Calculated properties

Crystal, Symmetry, Functional, Computed excess of the optical onset over the energy gap [eV], Photon energy at which the direct absorption coefficient reaches 10 μm⁻¹ [eV], Direct contribution to the absorption coefficient at 589 nm [per μm], Theoretical maximum power conversion efficiency of a 0.5 μm thick solar cell from direct absorption [%]
monoclinic Tl2ScSbTe4, P2/m, r²SCAN+rVV10 shifted to the HSE06 gap, 1.14, 1.79, 40, 4.2
trigonal CaInVCl6, P312, r²SCAN+U+rVV10 shifted to the HSE06 gap, 0.06, 3.45, 2.7, 17.1
Co3Nb(PO4)4, Pm, r²SCAN+U shifted to the HSE06 gap, 0.00, 3.00, 2.4, 18.3
monoclinic Rb3BP2, C2/c, r²SCAN+rVV10 shifted to the HSE06 gap, 0.31, 2.90, 0.00, 7.1